{"formula": "PtSi3P2", "sg": "#1", "xc": "r2SCAN+SOC", "VB spin splitting [meV]": 39, "spin splitting of the conduction band [meV]": 2, "CB spin-splitting coefficient α [eV Å]": 0.12}
{"formula": "Ba3SnGe2O8", "sg": "P-3m1", "xc": "r2SCAN+SOC", "VB spin splitting [meV]": 0.00, "α (VB spin splitting) [eV Å]": 0.00, "spin splitting of the conduction band [meV]": 0.00, "CB spin-splitting coefficient α [eV Å]": 0.00}
{"formula": "C18H12Br2O2", "sg": "#4", "xc": "r2SCAN+SOC", "VB spin splitting [meV]": 1, "spin splitting of the conduction band [meV]": 0.00}
{"formula": "Ca2CuO2I", "sg": "#166", "xc": "r2SCAN+SOC", "VB spin splitting [meV]": 0.00, "α (VB spin splitting) [eV Å]": 0.00, "spin splitting of the conduction band [meV]": 0.00, "CB spin-splitting coefficient α [eV Å]": 0.00}